Q: What does r2SCAN+U give for Mn$_2$V$_2$O$_7$ (space group P2$_1$/c, No. 14)?
A: The Pugh's ratio B/G is 2.48, the speed of sound (longitudinal) is 5.85 km/s, the transverse speed of sound is 3.00 km/s, the average sound velocity is 3.36 km/s, the θ$_D$ is 428 K and the minimum phonon thermal conductivity is 1.2 W/m-K.

Q: What does r²SCAN give for Sr2MgPt3Ga4 (space group P-4m2) (remark: metallic, and in good metals electrons carry most of the heat)?
A: The Pugh's ratio B/G is 3.40, the speed of sound (longitudinal) is 3.77 km/s, the transverse speed of sound is 1.73 km/s, the average sound velocity is 1.95 km/s, the θ$_D$ is 213 K and the minimum phonon thermal conductivity is 0.54 W/m-K.

Task: estimate the r²SCAN result for HfTi2V (space group P4/mmm) (remark: metallic, and in good metals electrons carry most of the heat).
Answer: Pugh's ratio B/G 2.13, speed of sound (longitudinal) 4.94 km/s, transverse speed of sound 2.65 km/s, average sound velocity 2.96 km/s, θ$_D$ 336 K and minimum phonon thermal conductivity 0.83 W/m-K

Q: What does r²SCAN give for ZrFeNiAl (space group F-43m) (remark: metallic, and in good metals electrons carry most of the heat)?
A: The Pugh's ratio B/G is 1.92, the speed of sound (longitudinal) is 5.98 km/s, the transverse speed of sound is 3.32 km/s, the average sound velocity is 3.70 km/s, the θ$_D$ is 454 K and the minimum phonon thermal conductivity is 1.2 W/m-K.

Q: What does r²SCAN give for Ir$_2$AuZn$_3$ (space group Cmmm, No. 65) (remark: metallic, and in good metals electrons carry most of the heat)?
A: The Pugh's ratio B/G is 2.57, the speed of sound (longitudinal) is 4.44 km/s, the transverse speed of sound is 2.25 km/s, the average sound velocity is 2.52 km/s, the θ$_D$ is 311 K and the minimum phonon thermal conductivity is 0.85 W/m-K.

Task: estimate the r²SCAN result for MoPt$_5$Zn$_4$ (space group P4/mmm, No. 123) (remark: metallic, and in good metals electrons carry most of the heat).
Answer: Pugh's ratio B/G 2.51, speed of sound (longitudinal) 4.59 km/s, transverse speed of sound 2.34 km/s, average sound velocity 2.62 km/s, θ$_D$ 321 K and minimum phonon thermal conductivity 0.87 W/m-K

Q: What does r²SCAN give for CrNi$_2$Ru (space group Pmmn, No. 59) (remark: metallic, and in good metals electrons carry most of the heat)?
A: The Pugh's ratio B/G is 2.11, the speed of sound (longitudinal) is 5.88 km/s, the transverse speed of sound is 3.17 km/s, the average sound velocity is 3.54 km/s, the θ$_D$ is 463 K and the minimum phonon thermal conductivity is 1.3 W/m-K.

Q: What does r²SCAN give for Co$_2$Pd$_2$Pt$_3$ (space group C2/m, No. 12) (remark: metallic, and in good metals electrons carry most of the heat)?
A: The Pugh's ratio B/G is 2.71, the speed of sound (longitudinal) is 4.59 km/s, the transverse speed of sound is 2.28 km/s, the average sound velocity is 2.56 km/s, the θ$_D$ is 315 K and the minimum phonon thermal conductivity is 0.87 W/m-K.

Q: What does r²SCAN give for Sc$_2$NiIr$_3$Si$_4$ (space group P-4m2, No. 115) (remark: metallic, and in good metals electrons carry most of the heat)?
A: The Pugh's ratio B/G is 3.26, the speed of sound (longitudinal) is 5.40 km/s, the transverse speed of sound is 2.52 km/s, the average sound velocity is 2.84 km/s, the θ$_D$ is 340 K and the minimum phonon thermal conductivity is 0.94 W/m-K.

Q: What does r2SCAN+rVV10 give for YbBiCl$_6$ (space group C2, No. 5)?
A: The Pugh's ratio B/G is 2.11, the speed of sound (longitudinal) is 2.19 km/s, the transverse speed of sound is 1.18 km/s, the average sound velocity is 1.32 km/s, the θ$_D$ is 127 K and the minimum phonon thermal conductivity is 0.26 W/m-K.

Task: estimate the r²SCAN result for Ca$_3$IrSi$_3$ (space group Cmcm, No. 63) (remark: metallic, and in good metals electrons carry most of the heat).
Answer: Pugh's ratio B/G 1.57, speed of sound (longitudinal) 5.69 km/s, transverse speed of sound 3.34 km/s, average sound velocity 3.70 km/s, θ$_D$ 401 K and minimum phonon thermal conductivity 0.91 W/m-K

Q: What does r²SCAN give for SrYCu2O5 (space group P4/mmm)?
A: The Pugh's ratio B/G is 2.26, the speed of sound (longitudinal) is 6.29 km/s, the transverse speed of sound is 3.32 km/s, the average sound velocity is 3.71 km/s, the θ$_D$ is 484 K and the minimum phonon thermal conductivity is 1.4 W/m-K.

Q: What does r²SCAN give for Ag$_3$AuIn$_3$O$_8$ (space group P-1, No. 2)?
A: The Pugh's ratio B/G is 3.88, the speed of sound (longitudinal) is 4.27 km/s, the transverse speed of sound is 1.87 km/s, the average sound velocity is 2.11 km/s, the θ$_D$ is 252 K and the minimum phonon thermal conductivity is 0.71 W/m-K.

Task: estimate the r²SCAN result for Ta$_7$In (space group Cmmm, No. 65) (remark: metallic, and in good metals electrons carry most of the heat).
Answer: Pugh's ratio B/G 2.69, speed of sound (longitudinal) 4.20 km/s, transverse speed of sound 2.09 km/s, average sound velocity 2.35 km/s, θ$_D$ 265 K and minimum phonon thermal conductivity 0.67 W/m-K

Task: estimate the r²SCAN result for Zr2Ir3Si5 (space group Ibam) (remark: metallic, and in good metals electrons carry most of the heat).
Answer: Pugh's ratio B/G 2.49, speed of sound (longitudinal) 5.68 km/s, transverse speed of sound 2.90 km/s, average sound velocity 3.25 km/s, θ$_D$ 387 K and minimum phonon thermal conductivity 1.0 W/m-K

Task: estimate the r²SCAN result for LaMnRuP$_2$ (space group I-4m2, No. 119) (remark: metallic, and in good metals electrons carry most of the heat).
Answer: Pugh's ratio B/G 2.18, speed of sound (longitudinal) 5.23 km/s, transverse speed of sound 2.79 km/s, average sound velocity 3.12 km/s, θ$_D$ 356 K and minimum phonon thermal conductivity 0.89 W/m-K

Q: What does r²SCAN give for Co$_2$NiPt$_6$ (space group Fmmm, No. 69) (remark: metallic, and in good metals electrons carry most of the heat)?
A: The Pugh's ratio B/G is 2.39, the speed of sound (longitudinal) is 4.59 km/s, the transverse speed of sound is 2.38 km/s, the average sound velocity is 2.66 km/s, the θ$_D$ is 329 K and the minimum phonon thermal conductivity is 0.90 W/m-K.

Task: estimate the r²SCAN result for ScZrNi2 (space group Amm2) (remark: metallic, and in good metals electrons carry most of the heat).
Answer: Pugh's ratio B/G 3.52, speed of sound (longitudinal) 5.15 km/s, transverse speed of sound 2.34 km/s, average sound velocity 2.63 km/s, θ$_D$ 309 K and minimum phonon thermal conductivity 0.85 W/m-K

Task: estimate the r2SCAN+rVV10 result for Sr$_5$In$_2$As$_6$ (space group Pbam, No. 55).
Answer: Pugh's ratio B/G 1.47, speed of sound (longitudinal) 4.25 km/s, transverse speed of sound 2.54 km/s, average sound velocity 2.81 km/s, θ$_D$ 275 K and minimum phonon thermal conductivity 0.56 W/m-K

Q: What does r2SCAN+U give for Fe$_2$GaO$_2$(BO$_3$) (space group Pbam, No. 55)?
A: The Pugh's ratio B/G is 2.97, the speed of sound (longitudinal) is 7.10 km/s, the transverse speed of sound is 3.42 km/s, the average sound velocity is 3.85 km/s, the θ$_D$ is 534 K and the minimum phonon thermal conductivity is 1.7 W/m-K.

Q: What does r²SCAN give for Ba$_8$Sr (space group Cmcm, No. 63) (remark: metallic, and in good metals electrons carry most of the heat)?
A: The Pugh's ratio B/G is 1.44, the speed of sound (longitudinal) is 2.27 km/s, the transverse speed of sound is 1.36 km/s, the average sound velocity is 1.51 km/s, the θ$_D$ is 111 K and the minimum phonon thermal conductivity is 0.17 W/m-K.

Task: estimate the r2SCAN+rVV10 result for Ca$_2$LaInSe$_4$ (space group P2/m, No. 10).
Answer: Pugh's ratio B/G 1.99, speed of sound (longitudinal) 4.10 km/s, transverse speed of sound 2.25 km/s, average sound velocity 2.51 km/s, θ$_D$ 245 K and minimum phonon thermal conductivity 0.52 W/m-K

Q: What does r²SCAN give for Cu7S4 (space group Pnma) (remark: metallic, and in good metals electrons carry most of the heat)?
A: The Pugh's ratio B/G is 4.91, the speed of sound (longitudinal) is 4.48 km/s, the transverse speed of sound is 1.79 km/s, the average sound velocity is 2.03 km/s, the θ$_D$ is 244 K and the minimum phonon thermal conductivity is 0.73 W/m-K.

Task: estimate the r2SCAN+U result for Zn2Cr2O7 (space group Cm).
Answer: Pugh's ratio B/G 2.79, speed of sound (longitudinal) 6.13 km/s, transverse speed of sound 3.02 km/s, average sound velocity 3.39 km/s, θ$_D$ 440 K and minimum phonon thermal conductivity 1.3 W/m-K